tetragonal double perovskite Cs2AgAuCl6 | r2SCAN+rVV10 | elastic constant (C11): 43.7 GPa | elastic constant (C12): 22.6 GPa | elastic constant (C13): 9.2 GPa | elastic constant (C33): 42.2 GPa | elastic constant (C44): 8.5 GPa | elastic constant (C66): 16.8 GPa
LuScCF2 in C2/m | PET-MAD-S 1.6+D3(BJ) (machine-learned potential) | transverse speed of sound in a polycrystal: 3.041 km/s | elastic Debye temperature: 428.8 K
LuY3O6 in C2, Y self-interstitial (Y_i) | DD-RSH-CAM (remark: further charges may be stable) | transition level above valence band (+3/+2): 5.00 eV | transition level below conduction band (+3/+2): 2.03 eV | transition level above valence band (+2/0): 5.60 eV | transition level below conduction band (+2/0): 1.42 eV | transition level above valence band (0/-2): 6.21 eV | transition level below conduction band (0/-2): 0.82 eV
Ba2WO5 in Pnma | r²SCAN | volume: 15.3 Å³/atom
CdTcO4Br in C2/m | r²SCAN | energy above hull: 8 meV/atom | cohesive energy: 4.25 eV/atom | density: 3.97 g/cm³
C14H28CoNa2O20 in P-1 | r2SCAN+U+rVV10 | formation energy: -0.93 eV/atom
(101)-oriented NdSeF surface in P4/nmm, Nd termination above F, from the bulk band edges | HSE (remark: 4f levels left out) | surface ionization energy: 5.18 eV
FeWN2 in P6_3/mmc | r²SCAN | largest atomic moment: 3.41 μB | magnetisation: 1.19 T | size of the spin polarisation at Fermi level: 100 % | lead of parallel spins over the best other order: 18 meV per magnetic atom